Simulation summary

TPSS predicts that tetragonal LaRu2GeP [I4mm, #107] has a unit-cell volume of 177.7 Å³, a number of formula units Z of 2 and a volume per atom of 17.77 Å³. r²SCAN predicts that monoclinic HfAg9 [C2/m, #12] has a conventional cell volume of 351.0 Å³ and a number of atoms in the cell of 20. r²SCAN gives orthorhombic NiRh6Ga5 [Immm, #71] a unit-cell volume (24 atoms) of 319.9 Å³. r²SCAN predicts that η-Mo3Mn3C has a unit cell volume (Z = 16) of 1452 Å³ and a volume per atom of 12.96 Å³. MS2 gives orthorhombic SrHfO3 (strontium hafnate) [Pnma, #62] a volume of the conventional unit cell (20 atoms) of 271.4 Å³. PBEsol gives tetragonal ordered Hf0.5Zr0.5ScGa2Sb2 [I4mm, #107] a unit-cell volume of 506.3 Å³, a number of atoms in the cell of 24 and a volume per atom of 21.10 Å³. PBEsol predicts that hexagonal Pd2Ge [P-62m] has a unit cell volume of 132.3 Å³, a number of formula units Z of 3 and a volume per atom of 14.70 Å³. r²SCAN+rVV10 predicts that diindium pentatelluride(II) has a unit cell volume of 2935 Å³, a number of atoms in the cell of 84 and a volume per atom of 34.94 Å³. r²SCAN gives triclinic LuWO4 [P-1, #2] a cell volume V of 148.2 Å³ and a number of formula units Z of 2. PET-OMat-S (machine-learned potential) predicts that orthorhombic CsLi2As [Pmmn, #59] has a volume of the conventional unit cell (8 atoms) of 219.6 Å³. HSE06 predicts that tetragonal Mn5Ga2Si [I4/mmm, #139] has a cell volume (Z = 2) of 257.1 Å³. r²SCAN-L gives cubic CuAgP [F-43m, #216] a cell volume V (12 atoms) of 197.2 Å³. MACE-MPA-0 (machine-learned potential) predicts that orthorhombic ordered Ba0.5Sr0.5Hf0.5Zr0.5O3 [Pmmm, #47] has a unit-cell volume of 148.1 Å³ and a number of atoms in the cell of 10. PBE predicts that KCu3Te2 [C2/m] has a unit cell volume of 581.8 Å³ and a number of atoms in the cell of 24. r²SCAN gives hexagonal MoAu2 [P6/mmm, #191] a unit cell volume (3 atoms) of 50.43 Å³. MS2 predicts that zinc-blende SiGe has a cell volume V of 171.2 Å³, a number of formula units Z of 4 and a volume per atom of 21.40 Å³. LDA gives orthorhombic ordered Sn0.5Ge0.5O [Pnma, #62] a unit-cell volume (16 atoms) of 244.2 Å³. r²SCAN gives hexagonal VCrIr3Mn3 [P-6m2, #187] a unit cell volume of 99.26 Å³ and a number of atoms in the cell of 8. SevenNet-l3i5 (machine-learned potential) gives rhombohedral RbK4CuSb2 [R-3m, #166] a cell volume V (hexagonal axes, Z = 3) of 904.5 Å³. r²SCAN+rVV10 predicts that Ga2B2N3As [Pmm2] has a cell volume of 113.5 Å³ and a number of atoms in the cell of 8. PET-OMat-S (machine-learned potential) predicts that orthorhombic Ba2FeSnO6 [Pmmm, #47] (remark: doubtful) has a unit cell volume of 279.4 Å³ and a number of formula units Z of 2. r²SCAN+rVV10 predicts that hexagonal BaPtSb [P-6m2, #187] has a conventional cell volume (3 atoms) of 88.17 Å³. r²SCAN gives Heusler ScPt2Al a conventional cell volume (16 atoms) of 256.2 Å³. r²SCAN+U gives KPbCrF6 [P-31c] a volume of the conventional unit cell (18 atoms) of 287.8 Å³. PET-OMat-S (machine-learned potential) gives monoclinic CePd2In8 [C2/m, #12] a volume of the unit cell of 532.9 Å³ and a number of atoms in the cell of 22. LDA gives zinc-blende indium phosphide [F-43m, #216] a unit cell volume (Z = 4) of 198.5 Å³. PBEsol gives cubic Nb6SnPb [Pm-3, #200] a unit cell volume (8 atoms) of 147.1 Å³. HSE12s gives Hf2NiGa3 [R-3m] a conventional cell volume (hexagonal axes) of 286.8 Å³, a number of atoms in the cell of 18 and a volume per atom of 15.93 Å³. HSE06 gives Lu8C3N [R-3m] a unit cell volume (hexagonal axes) of 732.7 Å³ and a number of formula units Z of 3. r²SCAN gives rhombohedral Na3Ir2O6 [R-3, #148] a unit cell volume (hexagonal axes) of 865.3 Å³, a number of formula units Z of 6 and a volume per atom of 13.11 Å³. PBE gives tetragonal HfZrN2 [P4/mmm, #123] a cell volume V of 47.59 Å³ and a number of formula units Z of 1. revPBE predicts that orthorhombic Sr(N3)2 (strontium azide) [Fddd, #70] has a cell volume of 922.3 Å³, a number of atoms in the cell of 56 and a volume per atom of 16.47 Å³.